Simulation summary

| Formula | Symmetry | Method | Result |
|---|---|---|---|
| Tl2ZrS3 | P21/m | r2SCAN+rVV10 | volume of the unit cell 303.4 Å³; number of formula units Z 2; volume per atom 25.28 Å³ |
| AgZnAsS4 | I-4 | r2SCAN | cell volume V (14 atoms) 304.7 Å³; volume per atom 21.77 Å³ |
| C₆H₈N₂O₂ | P2₁/c | rVV10 | unit cell volume 305.2 Å³; number of atoms in the cell 36 |
| KSbBr₄ | C2/m | PBEsol+D3 | unit cell volume (12 atoms) 382.1 Å³ |